{"compound": "orthorhombic Be2Zn2K2Si3O11", "space_group": "Imma", "system": "at 300 K", "method": "DFT (r2SCAN)", "upper cut-off frequency enclosing 50% of the integrated spectral thermal conductivity κ(ω) for 100 nm grains [cm⁻¹]": 70, "upper cut-off frequency enclosing 90% of the integrated spectral thermal conductivity κ(ω) for 100 nm grains [cm⁻¹]": 353}
{"compound": "orthorhombic Ni2Sr3O5", "space_group": "Immm", "system": "at 600 K", "method": "r2SCAN+U", "upper cut-off frequency enclosing 50% of the integrated spectral thermal conductivity κ(ω) for 100 nm grains [cm⁻¹]": 103, "upper cut-off frequency enclosing 90% of the integrated spectral thermal conductivity κ(ω) for 100 nm grains [cm⁻¹]": 316}
{"compound": "orthorhombic AlGaInSb3", "space_group": "Imm2", "system": "at 300 K", "method": "r2SCAN+rVV10", "upper cut-off frequency enclosing 50% of the integrated spectral thermal conductivity κ(ω) for 100 nm grains [cm⁻¹]": 53, "upper cut-off frequency enclosing 90% of the integrated spectral thermal conductivity κ(ω) for 100 nm grains [cm⁻¹]": 111}
{"compound": "LiInS2", "space_group": "Pna21", "system": "at 300 K", "method": "DFT (r2SCAN)", "upper cut-off frequency enclosing 50% of the integrated spectral thermal conductivity κ(ω) for 100 nm grains [cm⁻¹]": 50, "upper cut-off frequency enclosing 90% of the integrated spectral thermal conductivity κ(ω) for 100 nm grains [cm⁻¹]": 105}
{"compound": "monoclinic Ca4SrS5", "space_group": "C2/m", "system": "at 600 K", "method": "DFT (r2SCAN)", "upper cut-off frequency enclosing 50% of the integrated spectral thermal conductivity κ(ω) for 100 nm grains [cm⁻¹]": 100, "upper cut-off frequency enclosing 90% of the integrated spectral thermal conductivity κ(ω) for 100 nm grains [cm⁻¹]": 198}
{"compound": "rhombohedral Co2MgSbO6", "space_group": "R3", "system": "at 300 K", "method": "r2SCAN+U", "upper cut-off frequency enclosing 50% of the integrated spectral thermal conductivity κ(ω) for 100 nm grains [cm⁻¹]": 102, "upper cut-off frequency enclosing 90% of the integrated spectral thermal conductivity κ(ω) for 100 nm grains [cm⁻¹]": 212}
{"compound": "tetragonal FeCaO2", "space_group": "P-42_1m", "system": "at 600 K", "method": "r2SCAN+U", "upper cut-off frequency enclosing 50% of the integrated spectral thermal conductivity κ(ω) for 100 nm grains [cm⁻¹]": 101, "upper cut-off frequency enclosing 90% of the integrated spectral thermal conductivity κ(ω) for 100 nm grains [cm⁻¹]": 296}
{"compound": "Ba12FeSi3S20", "space_group": "Pm", "system": "at 600 K", "method": "r2SCAN+rVV10", "upper cut-off frequency enclosing 50% of the integrated spectral thermal conductivity κ(ω) for 100 nm grains [cm⁻¹]": 32, "upper cut-off frequency enclosing 90% of the integrated spectral thermal conductivity κ(ω) for 100 nm grains [cm⁻¹]": 65}
{"compound": "Cs2AgNbS4", "space_group": "Fddd", "system": "at 300 K", "method": "r2SCAN+rVV10", "upper cut-off frequency enclosing 50% of the integrated spectral thermal conductivity κ(ω) for 100 nm grains [cm⁻¹]": 30, "upper cut-off frequency enclosing 90% of the integrated spectral thermal conductivity κ(ω) for 100 nm grains [cm⁻¹]": 111}
{"compound": "monoclinic Co2Te3O8", "space_group": "C2/c", "system": "at 600 K", "method": "r2SCAN+U", "upper cut-off frequency enclosing 50% of the integrated spectral thermal conductivity κ(ω) for 100 nm grains [cm⁻¹]": 48, "upper cut-off frequency enclosing 90% of the integrated spectral thermal conductivity κ(ω) for 100 nm grains [cm⁻¹]": 325}
{"compound": "BaAl4O7", "space_group": "Pnma", "system": "at 300 K", "method": "DFT (r2SCAN)", "upper cut-off frequency enclosing 50% of the integrated spectral thermal conductivity κ(ω) for 100 nm grains [cm⁻¹]": 258, "upper cut-off frequency enclosing 90% of the integrated spectral thermal conductivity κ(ω) for 100 nm grains [cm⁻¹]": 524}
{"compound": "cubic calcium nitride hydride (Ca2NH)", "space_group": "Fd-3m", "system": "at 600 K", "method": "DFT (r2SCAN)", "upper cut-off frequency enclosing 50% of the integrated spectral thermal conductivity κ(ω) for 100 nm grains [cm⁻¹]": 89, "upper cut-off frequency enclosing 90% of the integrated spectral thermal conductivity κ(ω) for 100 nm grains [cm⁻¹]": 254}
{"compound": "triclinic InPSeS3", "space_group": "P1", "system": "at 300 K", "method": "r2SCAN+rVV10", "upper cut-off frequency enclosing 50% of the integrated spectral thermal conductivity κ(ω) for 100 nm grains [cm⁻¹]": 41, "upper cut-off frequency enclosing 90% of the integrated spectral thermal conductivity κ(ω) for 100 nm grains [cm⁻¹]": 66}
{"compound": "cubic Ba4As2Se", "space_group": "Fd-3m", "system": "at 300 K", "method": "r2SCAN+rVV10", "upper cut-off frequency enclosing 50% of the integrated spectral thermal conductivity κ(ω) for 100 nm grains [cm⁻¹]": 42, "upper cut-off frequency enclosing 90% of the integrated spectral thermal conductivity κ(ω) for 100 nm grains [cm⁻¹]": 90}
{"compound": "orthorhombic TiMg2SiN4", "space_group": "Pmn2_1", "system": "at 600 K", "method": "DFT (r2SCAN)", "upper cut-off frequency enclosing 50% of the integrated spectral thermal conductivity κ(ω) for 100 nm grains [cm⁻¹]": 149, "upper cut-off frequency enclosing 90% of the integrated spectral thermal conductivity κ(ω) for 100 nm grains [cm⁻¹]": 332}
{"compound": "TiVO3", "space_group": "R3c", "system": "at 300 K", "method": "r2SCAN+U", "upper cut-off frequency enclosing 50% of the integrated spectral thermal conductivity κ(ω) for 100 nm grains [cm⁻¹]": 136, "upper cut-off frequency enclosing 90% of the integrated spectral thermal conductivity κ(ω) for 100 nm grains [cm⁻¹]": 265}
{"compound": "tetragonal DyPS4", "space_group": "I4_1/acd", "system": "at 600 K", "method": "DFT (r2SCAN)", "upper cut-off frequency enclosing 50% of the integrated spectral thermal conductivity κ(ω) for 100 nm grains [cm⁻¹]": 35, "upper cut-off frequency enclosing 90% of the integrated spectral thermal conductivity κ(ω) for 100 nm grains [cm⁻¹]": 81}
{"compound": "tetragonal SnGeVO6", "space_group": "P4_2nm", "system": "at 600 K", "method": "r2SCAN+U", "upper cut-off frequency enclosing 50% of the integrated spectral thermal conductivity κ(ω) for 100 nm grains [cm⁻¹]": 115, "upper cut-off frequency enclosing 90% of the integrated spectral thermal conductivity κ(ω) for 100 nm grains [cm⁻¹]": 298}
{"compound": "trigonal RuAlInO6", "space_group": "P-31c", "system": "at 600 K", "method": "DFT (r2SCAN)", "upper cut-off frequency enclosing 50% of the integrated spectral thermal conductivity κ(ω) for 100 nm grains [cm⁻¹]": 88, "upper cut-off frequency enclosing 90% of the integrated spectral thermal conductivity κ(ω) for 100 nm grains [cm⁻¹]": 243}
{"compound": "orthorhombic Cr2Te2BrCl", "space_group": "Pmm2", "system": "at 600 K", "method": "r2SCAN+rVV10", "upper cut-off frequency enclosing 50% of the integrated spectral thermal conductivity κ(ω) for 100 nm grains [cm⁻¹]": 58, "upper cut-off frequency enclosing 90% of the integrated spectral thermal conductivity κ(ω) for 100 nm grains [cm⁻¹]": 108}
{"compound": "YBi2FeO6", "space_group": "R3", "system": "at 300 K", "method": "r2SCAN+U", "upper cut-off frequency enclosing 50% of the integrated spectral thermal conductivity κ(ω) for 100 nm grains [cm⁻¹]": 47, "upper cut-off frequency enclosing 90% of the integrated spectral thermal conductivity κ(ω) for 100 nm grains [cm⁻¹]": 206}
{"compound": "orthorhombic AgLaBaS3", "space_group": "Pnma", "system": "at 300 K", "method": "r2SCAN+rVV10", "upper cut-off frequency enclosing 50% of the integrated spectral thermal conductivity κ(ω) for 100 nm grains [cm⁻¹]": 53, "upper cut-off frequency enclosing 90% of the integrated spectral thermal conductivity κ(ω) for 100 nm grains [cm⁻¹]": 119}
{"compound": "rhombohedral VTiF6", "space_group": "R-3", "system": "at 300 K", "method": "r2SCAN+U", "upper cut-off frequency enclosing 50% of the integrated spectral thermal conductivity κ(ω) for 100 nm grains [cm⁻¹]": 99, "upper cut-off frequency enclosing 90% of the integrated spectral thermal conductivity κ(ω) for 100 nm grains [cm⁻¹]": 333}
{"compound": "GaSnMoO6", "space_group": "P42nm", "system": "at 300 K", "method": "r2SCAN+U", "upper cut-off frequency enclosing 50% of the integrated spectral thermal conductivity κ(ω) for 100 nm grains [cm⁻¹]": 114, "upper cut-off frequency enclosing 90% of the integrated spectral thermal conductivity κ(ω) for 100 nm grains [cm⁻¹]": 258}